{"formula": "P4N6O", "sg": "Pnnm", "xc": "MACE-MPA-0 (machine-learned potential)", "unit cell volume [Å³]": 295.6, "number of atoms in the cell": 22, "volume per atom [Å³]": 13.44}
{"formula": "GeSi3C3Sn", "sg": "Pm", "xc": "PBE", "unit cell volume [Å³]": 228.0, "number of atoms in the cell": 16, "volume per atom [Å³]": 14.25}
{"formula": "Lu₄NH₄", "sg": "R3̄m", "xc": "r²SCAN+rVV10", "unit cell volume (hexagonal axes) [Å³]": 352.1, "number of formula units Z": 3}
{"formula": "Zr₂InC MAX phase", "xc": "LDA", "unit cell volume (Z = 2) [Å³]": 139.9}